{"compound": "Cs1 Se3 Sn1", "space_group": "P1̄", "method": "r²SCAN", "lattice parameter a [angstrom]": 7.158, "lattice parameter b [angstrom]": 7.697, "cell length c [angstrom]": 8.084, "D_calc [g cm⁻³]": 4.460, "average nearest-neighbor distance [angstrom]": 2.752, "experiment": "density = 4.762 g/cm³ (triclinic, single crystal, X-ray density)"}
{"compound": "amorphous Hf55Ta34Y11 oxide", "method": "r²SCAN+rVV10", "remark": "a learned potential made the glass", "material density [g cm⁻³]": 8.618, "modulus of elasticity [GPa]": 138.352, "average cation coordination number": 6.309, "mean bond length [angstrom]": 2.092, "per-atom formation energy [eV per atom]": -3.499}
{"compound": "Ga1 N1 O1 Zn1", "space_group": "Pca2₁", "system": "F_O center, in equilibrium with the competing phases the host would decompose into", "method": "r²SCAN with HSE06 band edges", "E_form at the VBM (q = +1) [eV]": -1.50, "E_form at the VBM (q = 0) [eV]": 1.15}
{"compound": "Fm-3m BaTe(100) on P-1 HfZrO4(001) [baddeleyite (001)]", "method": "r²SCAN+rVV10", "ideal work of separation (W_sep) [J m-2]": 0.965, "shortest nearest-neighbor distance across the interface [angstrom]": 2.61, "interface dipole Δ [eV]": -1.08}
{"compound": "Cl1 F1 O2 S1", "space_group": "Pca2₁", "method": "HSE", "calculated VBM–CBM gap [eV]": 6.74}
{"compound": "La2 Mg1 O1 Y1", "space_group": "P4/mmm", "method": "r²SCAN+rVV10", "magnitude of e²qQ/h at the O site [MHz]": 0.255, "highest O NQR frequency [MHz]": 0.077}
{"compound": "Ca1 Cl8 Fe2", "space_group": "C2/c", "method": "r²SCAN+U+rVV10", "site magnetic moment (max.) [μB]": 3.87, "volume magnetization μ_0M [T]": 0.00, "energy gain of the FM state over the most stable alternative spin configuration [meV per magnetic atom]": -5}
{"compound": "cubic spinel zinc orthogermanate", "system": "T = 300 K", "method": "r²SCAN", "frequency at 50% cumulative lattice thermal conductivity [cm-1]": 70, "frequency at 90% cumulative lattice thermal conductivity [cm-1]": 166}
{"compound": "cubic Laves phase CaPd₂", "system": "Ca 2p3/2 core level", "method": "HSE", "BE relative to E_F [eV]": 345.34}
{"compound": "Fe1 Si2 Zr6", "space_group": "P6̄2m", "method": "r²SCAN", "N(E_F) [per eV per atom]": 0.94}
{"compound": "As2 Ga1 Ge1", "space_group": "P3̄m1", "method": "r²SCAN+rVV10", "D_calc [g cm⁻³]": 5.17, "decomposition energy ΔE_d (compound minus competing phases) [meV per atom]": 90, "atomisation energy per atom [eV per atom]": 3.46}
{"compound": "Au1 Cr4 V5", "space_group": "P4/mmm", "method": "r²SCAN with spin–orbit coupling", "magnetocrystalline anisotropy energy per unit volume [MJ/m³]": -1.73, "magnetic anisotropy ΔE [meV per magnetic atom]": -0.16}
{"compound": "Ni2Au", "space_group": "P-3m1", "method": "PET-OMat-S (machine-learned potential)", "lowest optical phonon frequency at Γ (imaginary shown as negative) [cm-1]": 78.16}
{"compound": "K0.5Na0.5Nb0.5Sb0.5O3/SrHfO3 on La0.5Y0.5ScO3(001)", "method": "a dielectric-dependent hybrid with spin–orbit coupling", "valence band discontinuity ΔE_v (positive if higher in K₀.₅Na₀.₅Nb₀.₅Sb₀.₅O₃) [eV]": 0.011, "calculated E_g(K₀.₅Na₀.₅Nb₀.₅Sb₀.₅O₃) [eV]": 4.564, "calculated E_g(SrHfO₃) [eV]": 6.319}
{"compound": "La2Ta2O7F2", "space_group": "C2/m", "method": "r²SCAN", "calculated E_g (direct) [eV]": 4.00, "calculated band gap with SOC [eV]": 3.57}
{"compound": "As3 Ga5 N2", "space_group": "I4̄m2", "method": "r²SCAN", "remark": "without LO-TO splitting", "highest optical phonon frequency at Γ [cm-1]": 490}